DFT-r2SCAN run on In3Sc2Y (space group No. 123) finished: electric field gradient Vzz at Y = -0.57 ×10²¹ V/m², asymmetry parameter η of the Y EFG tensor = 0.00, electric field gradient Vzz at Sc = 0.02 ×10²¹ V/m²
DFT-r2SCAN run on CoIn5Zr (space group No. 123) finished: imaginary dielectric function ε2 (interband only) at 3 eV = 18, imaginary dielectric function ε2 (interband only) at 5 eV = 11
r²SCAN+rVV10 run on Ag3Br3F (space group No. 63) finished: R(450 nm) = 9 %, R(550 nm) = 7 %, R(633 nm) = 20 %, R(650 nm) = 24 %
DFT-r2SCAN run on Ca4MgN6Si2 (space group No. 70), at 600 K finished: 50% quantile of the κL-weighted phonon frequency distribution = 174 cm^-1, 90% quantile of the κL-weighted phonon frequency distribution = 461 cm^-1
r²SCAN+rVV10 run on CoSb2Sr (space group No. 11) finished: magnetic moment per atom = 0.00 μB/atom
r²SCAN+D3 run on α-CoI2 (space group No. 164) (remark: D3 may have made this false) finished: formation energy = -0.25 eV per atom [experiment: formation enthalpy -86 kJ/mol (298 K)]
DFT-r2SCAN run on F3In (space group No. 204) finished: conduction-band density-of-states effective mass = 0.50 m_0, conduction-band effective DOS at 300 K = 8.8e+18 per cm³, splitting between the lowest and second-lowest conduction bands = 4.15 eV, hole effective mass = 3.6 m_0, hole DOS effective mass = 15 m_0, effective density of states at the valence band edge at 300 K = 1.5e+21 per cm³
DFT-r2SCAN run on Be9NbTa2 (space group No. 166) finished: average Bader volume of Ta = 17.1 Å^3, average Bader volume of Nb = 15.9 Å^3, average Bader volume of Be = 8.4 Å^3
DFT-PBEsol run on Ti3In3Al2 (space group P-62m) finished: cell volume per atom = 18.1 A^3/atom
DFT-r2SCAN run on Al7Ca6Ir5 (space group No. 193) finished: orbital-resolved DOS at EF for Ca 3d (eV⁻¹ per Ca atom) = 0.48, orbital-resolved DOS at EF for Ir 5d (eV⁻¹ per Ir atom) = 0.62, orbital-resolved DOS at EF for Al 3p (eV⁻¹ per Al atom) = 0.73
DFT-HSE06 run on MgTi4Te8 (space group R-3m) finished: maximum absolute site-projected moment within Ti spheres = 0.86 Bohr magnetons
r²SCAN+rVV10 run on CsCuPS3 (space group No. 14) finished: electron occupation of the 5p subshell per cesium atom = 6.0, mean energy of the filled cesium 5p states measured from the valence band edge = -8.17 eV, electron occupation of the 3d subshell per copper atom = 9.8, mean energy of the filled copper 3d states measured from the valence band edge = -1.62 eV, electron occupation of the 3p subshell per phosphorus atom = 2.9, electron occupation of the 3p subshell per sulfur atom = 4.7
DFT-r2SCAN run on AgPd2Sc (space group No. 123), V(Ag) (q = 0), Ag-rich finished: defect formation energy (no ionic relaxation) = 1.12 eV, Δμ_tot = 0.0 Bohr magnetons
optB88-vdW run on Al2CuLiTe4 (space group No. 82) finished: frequency of the lowest Γ-point optical mode (negative values denote imaginary frequencies) = 48.69 cm^-1
DFT-r2SCAN run on Fe72B28 metallic glass (at.%) (remark: a learned potential made the glass) finished: mass per unit volume = 7.18 g/cm^3
r²SCAN+rVV10 run on MoS4Ta (space group No. 6) finished: hole DOS effective mass = 4.5 m_0, effective density of states at the valence band edge at 300 K = 2.4e+20 per cm³, E(VB) − E(VB−1) in the spin channel of the valence-band maximum = 0.23 eV
r²SCAN with spin–orbit coupling run on Cu2GeHgS2Te2 (space group No. 42) (remark: The undoped crystal's own electrons and holes change the coefficient by 10 μV/K or more up to 10²⁰ per cm³ at 300 K, up to 10²⁰ at 600 K and up to 10²¹ at 900 K, and the second set's often at heavier doping and lower temperature too. Those values, of which some even have their sign reversed, hang on the overlap, and on giving electrons and holes the same relaxation time. r2SCAN can close a real gap. HSE06 gives these bands a gap of 0.40 eV) finished: undoped thermopower S at 300 K with relaxation time inversely proportional to the DOS = -90 uV/K, undoped thermopower S at 600 K with relaxation time inversely proportional to the DOS = -80 uV/K, undoped thermopower S at 900 K with relaxation time inversely proportional to the DOS = -71 uV/K
DFT-r2SCAN run on Au3Mg2SnY3 (space group No. 38) finished: elastic shear modulus = 36.0 GPa, elastic modulus (E) = 94.5 GPa, Poisson's ratio (μ) = 0.31, theoretical density = 8.34 g/cm^3, bulk modulus of elasticity = 83.2 GPa, A^U = 0.41
r²SCAN+rVV10 run on AsNiS3 (space group No. 12) finished: theoretical density = 3.95 g/cm^3, E_hull (compound itself excluded from the hull) = 126 meV atom⁻¹, energy of cohesion = 3.65 eV per atom
r²SCAN+rVV10 run on HgP15 (space group No. 2) finished: E above hull = 36 meV atom⁻¹, energy of cohesion = 3.34 eV per atom, theoretical density = 3.30 g/cm^3, SOC-corrected formation energy = 0.037 eV per atom
DFT-r2SCAN run on Y2Sc2Sn2N (space group I4/mmm) finished: average Bader volume of Y = 17.4 Å^3, average Bader volume of Sc = 11.4 Å^3, average Bader volume of Sn = 41.6 Å^3, average Bader volume of N = 15.1 Å^3
r²SCAN+U+rVV10 run on RbKMn2Br6 (space group C2/c) finished: calculated minimum direct band gap = 4.19 eV
r²SCAN with HSE06 band edges run on cubic Mg3P2, Ni(Mg), in the growth that favours it most (remark: further charges may be stable) finished: defect formation energy E^f for a mid-gap Fermi level = 1.82 eV
DFT-r2SCAN run on Co2PtZr (space group No. 123) finished: formation energy = -0.45 eV per atom